Calculated properties

CaAgAs (space group P-6m2) by PET-OMAD-S (machine-learned potential) => bulk elastic modulus 59 GPa
Sr3CaS4 (space group Cmmm, no. 65) by DFT-r2SCAN => bulk elastic modulus 54 GPa
TaRh6In5 (space group P2/m) by DFT-r2SCAN => bulk elastic modulus 178 GPa
La2MgAu4Sn (space group P-3m1, no. 164) by DFT-r2SCAN => bulk elastic modulus 81 GPa
CaY2In3 (space group P4/mmm) by DFT-r2SCAN => bulk elastic modulus 52 GPa
caesium cyanide (space group R3m, no. 160) by PET-OMat-S (machine-learned potential) => bulk elastic modulus 15 GPa
Mo2B3 (space group Cmcm, no. 63) by DFT-r2SCAN => bulk elastic modulus 319 GPa
DyNi12B6 (space group R-3m) by DFT-r2SCAN => bulk elastic modulus 216 GPa
Lu4PdGa12 (space group Im-3m) by DFT-r2SCAN => bulk elastic modulus 90 GPa
Heusler Fe2VSi by DFT-r2SCAN => bulk elastic modulus 209 GPa
PrNiRh (space group Imma) by DFT-r2SCAN => bulk elastic modulus 135 GPa
NbW3Te6Se2 (space group Pmm2) by r2SCAN+rVV10 => bulk elastic modulus 43 GPa